First-principles data

| Crystal | Symmetry | Functional | Remark | Result |
|---|---|---|---|---|
| KLaRu2O6 | C2/m | r2SCAN | another spin order may be lower | magnetic moment 4.0 μB per formula unit |
| LaAgTiO4 | P4/nmm, #129 | r2SCAN | - | magnetic moment 0.00 μB per formula unit |
| Co2RhSi | Pnma | r2SCAN | - | total magnetic moment 3.37 μB/formula unit |
| V2FePt6 | P-62m | LDA | not the ground state | net magnetic moment 2.71 μB/formula unit |
| Ga3VO6 | Cm | r²SCAN+U | - | magnetic moment per formula unit 0.00 μB |
| Ruddlesden–Popper Li2SrTa2O7 | Cmcm, #63 | r2SCAN | - | total magnetization per formula unit 0.00 μB |
| KBaFeWO5F | Imm2, #44 | r²SCAN+U | - | net moment per formula unit 0.00 μB |
| Pr6GeN4 | Cmcm, #63 | r2SCAN | 4f moments left out; the magnetic order is undecided | magnetic moment 0.94 μB/formula unit |